Within LDA, PdPtNi8 (P4/m) (remark: another spin order may be lower) is found to have a total spin moment of 5.67 μB/formula unit.
Within BLYP, PbRu2ZrO6 (P4/mmm) (remark: another spin order may be lower) is found to have a total spin moment of 1.18 μB/formula unit.